Computed values

compound & space group & functional & result \\
\hline
ScHf2Rh5 & Pbam & r2SCAN & mean net atomic charge of Sc from Bader analysis 1.56 e; mean net atomic charge of Hf from Bader analysis 1.71 e; mean net atomic charge of Rh from Bader analysis -0.99 e \\
copper cadmium fluoride CuCdF$_{4}$ & I4/mcm, no. 140 & r2SCAN+U & mean net atomic charge of Cu from Bader analysis 1.42 e; mean net atomic charge of Cd from Bader analysis 1.55 e; mean net atomic charge of F from Bader analysis -0.74 e \\
CaAg intermetallic & Pnma, no. 62 & r2SCAN & mean net atomic charge of Ca from Bader analysis 1.35 e; mean net atomic charge of Ag from Bader analysis -1.35 e \\
GaInSTe$_{3}$Zn & P1, no. 1 & r2SCAN+rVV10 & mean net atomic charge of Zn from Bader analysis 0.67 e; mean net atomic charge of In from Bader analysis 0.94 e; mean net atomic charge of Ga from Bader analysis 0.85 e; mean net atomic charge of Te from Bader analysis -0.52 e; mean net atomic charge of S from Bader analysis -0.91 e \\
calcium platinum oxide Ca$_{2}$PtO$_{4}$ & Imma, no. 74 & r2SCAN & mean net atomic charge of Ca from Bader analysis 1.56 e; mean net atomic charge of Pt from Bader analysis 1.54 e; mean net atomic charge of O from Bader analysis -1.17 e \\
barium yttrium silver selenide BaYAgSe$_{3}$ & P2$_{1}$/m, no. 11 & r2SCAN+rVV10 & mean net atomic charge of Ag from Bader analysis 0.15 e; mean net atomic charge of Ba from Bader analysis 1.46 e; mean net atomic charge of Y from Bader analysis 1.96 e; mean net atomic charge of Se from Bader analysis -1.19 e \\
yttrium silver germanide Y$_{2}$AgGe$_{2}$ & P4/mbm, no. 127 & r2SCAN & mean net atomic charge of Y from Bader analysis 1.62 e; mean net atomic charge of Ag from Bader analysis -0.72 e; mean net atomic charge of Ge from Bader analysis -1.26 e \\
lithium mercury iodide LiHgI$_{3}$ & Cmc2$_{1}$, no. 36 & r2SCAN+rVV10 & mean net atomic charge of Li from Bader analysis 0.91 e; mean net atomic charge of Hg from Bader analysis 0.44 e; mean net atomic charge of I from Bader analysis -0.45 e \\
barium copper osmium oxide Ba$_{2}$CuOsO$_{6}$ & I4/mmm, no. 139 & r2SCAN+U & mean net atomic charge of Ba from Bader analysis 1.61 e; mean net atomic charge of Cu from Bader analysis 1.26 e; mean net atomic charge of Os from Bader analysis 2.50 e; mean net atomic charge of O from Bader analysis -1.16 e \\
iridium zinc gallium boride Ir$_{5}$Zn$_{2}$GaB$_{2}$ & P4/mbm, no. 127 & r2SCAN & mean net atomic charge of Ir from Bader analysis -0.57 e; mean net atomic charge of Zn from Bader analysis 0.82 e; mean net atomic charge of Ga from Bader analysis 0.72 e; mean net atomic charge of B from Bader analysis 0.24 e \\
CuPPtSe$_{2}$ & Cmc2$_{1}$, no. 36 & r2SCAN & mean net atomic charge of Cu from Bader analysis 0.43 e; mean net atomic charge of Pt from Bader analysis 0.00 e; mean net atomic charge of P from Bader analysis 0.28 e; mean net atomic charge of Se from Bader analysis -0.35 e \\
O$_{7}$SeY$_{3}$ & C222$_{1}$, no. 20 & r2SCAN & mean net atomic charge of Y from Bader analysis 2.25 e; mean net atomic charge of Se from Bader analysis 2.34 e; mean net atomic charge of O from Bader analysis -1.30 e \\
Y$_{5}$GaAl$_{2}$ intermetallic & I4/mcm, no. 140 & r2SCAN & mean net atomic charge of Y from Bader analysis 1.32 e; mean net atomic charge of Ga from Bader analysis -2.54 e; mean net atomic charge of Al from Bader analysis -2.01 e \\
barium gallium fluoride BaGaF$_{5}$ & P2$_{1}$, no. 4 & r2SCAN & mean net atomic charge of Ba from Bader analysis 1.77 e; mean net atomic charge of Ga from Bader analysis 2.19 e; mean net atomic charge of F from Bader analysis -0.79 e \\
K$_{6}$Na$_{14}$MgTl$_{18}$ intermetallic & Pm$\bar{3}$, no. 200 & r2SCAN & mean net atomic charge of K from Bader analysis 0.71 e; mean net atomic charge of Na from Bader analysis 0.76 e; mean net atomic charge of Mg from Bader analysis 1.51 e; mean net atomic charge of Tl from Bader analysis -0.91 e \\
potassium lithium gadolinium chloride K$_{2}$LiGdCl$_{6}$ & Fm$\bar{3}$m, no. 225 & r2SCAN+rVV10 & mean net atomic charge of K from Bader analysis 0.90 e; mean net atomic charge of Li from Bader analysis 0.91 e; mean net atomic charge of Gd from Bader analysis 2.07 e; mean net atomic charge of Cl from Bader analysis -0.80 e \\
LiLaSe2 & R-3m & r2SCAN+rVV10 & mean net atomic charge of Li from Bader analysis 0.91 e; mean net atomic charge of La from Bader analysis 1.83 e; mean net atomic charge of Se from Bader analysis -1.37 e \\
C$_{4}$Mg$_{3}$O$_{12}$Pb & R32, no. 155 & r2SCAN & mean net atomic charge of Pb from Bader analysis 1.53 e; mean net atomic charge of Mg from Bader analysis 1.79 e; mean net atomic charge of C from Bader analysis 2.39 e; mean net atomic charge of O from Bader analysis -1.37 e \\
Pd$_{8}$Cu$_{2}$Ag intermetallic & C2/m, no. 12 & r2SCAN & mean net atomic charge of Pd from Bader analysis -0.09 e; mean net atomic charge of Cu from Bader analysis 0.28 e; mean net atomic charge of Ag from Bader analysis 0.14 e \\
KPb & I41/acd & r2SCAN & mean net atomic charge of K from Bader analysis 0.73 e; mean net atomic charge of Pb from Bader analysis -0.73 e \\
zinc rhodium oxide Zn$_{3}$Rh$_{3}$O$_{8}$ & R$\bar{3}$m, no. 166 & r2SCAN & mean net atomic charge of Zn from Bader analysis 1.35 e; mean net atomic charge of Rh from Bader analysis 1.45 e; mean net atomic charge of O from Bader analysis -1.05 e \\
La4Cu3Ge & Pmm2 & r2SCAN & mean net atomic charge of La from Bader analysis 1.15 e; mean net atomic charge of Cu from Bader analysis -1.04 e; mean net atomic charge of Ge from Bader analysis -1.47 e \\
AgHg2F6 & P42/mnm & r2SCAN & mean net atomic charge of Ag from Bader analysis 1.29 e; mean net atomic charge of Hg from Bader analysis 1.36 e; mean net atomic charge of F from Bader analysis -0.67 e \\
yttrium titanium oxide YTi$_{2}$O$_{5}$ & Pmmn, no. 59 & r2SCAN+U & mean net atomic charge of Y from Bader analysis 2.28 e; mean net atomic charge of Ti from Bader analysis 2.16 e; mean net atomic charge of O from Bader analysis -1.32 e \\